Computed values

Sr3Ni3Si7 (Amm2) | r²SCAN | distance to the convex hull: 41 meV/atom | crystal binding energy relative to isolated atoms: 4.49 eV/atom | electronic density of states at the Fermi level N(E_F): 0.34 per eV per atom | unrenormalised electronic heat capacity coefficient: 10.4 mJ/(mol K²) | mass density: 4.57 g/cm³
CaGeTe2 (R-3m) | r²SCAN+rVV10, quasi-harmonic to first order, at constant pressure, with the electrons' part, if any | constant-pressure heat capacity C_p at 300 K computed with the r2SCAN functional: 102.4 J/(mol K)
Sc8CO3S3 (R-3m) | r²SCAN | distance to the convex hull: 91 meV/atom | crystal binding energy relative to isolated atoms: 6.03 eV/atom | electronic density of states at the Fermi level N(E_F): 0.39 per eV per atom | unrenormalised electronic heat capacity coefficient: 13.8 mJ/(mol K²) | mass density: 3.84 g/cm³
AsB2Rh9Y3 (P-3m1) | r²SCAN | distance to the convex hull: 84 meV/atom | crystal binding energy relative to isolated atoms: 5.85 eV/atom | electronic density of states at the Fermi level N(E_F): 0.58 per eV per atom | unrenormalised electronic heat capacity coefficient: 20.4 mJ/(mol K²) | mass density: 9.04 g/cm³
TaGaCo2 (I4/mmm) | PBEsol+DMFT | linear specific heat coefficient γ: 21.296 mJ/(mol K²)
Co2Pd8Pt (C2/m) | r²SCAN | distance to the convex hull: 26 meV/atom | crystal binding energy relative to isolated atoms: 4.38 eV/atom | electronic density of states at the Fermi level N(E_F): 0.91 per eV per atom | unrenormalised electronic heat capacity coefficient: 23.6 mJ/(mol K²) | mass density: 12.17 g/cm³ | E_form (SOC): -0.017 eV/atom
GaGeNi6 (P4/mmm) | PBEsol+DMFT | linear specific heat coefficient γ: 33.384 mJ/(mol K²)
Ca2Cu4ZnSi3 (P-4m2) | r²SCAN | distance to the convex hull: 26 meV/atom | crystal binding energy relative to isolated atoms: 3.88 eV/atom | electronic density of states at the Fermi level N(E_F): 0.39 per eV per atom | unrenormalised electronic heat capacity coefficient: 9.2 mJ/(mol K²) | mass density: 4.95 g/cm³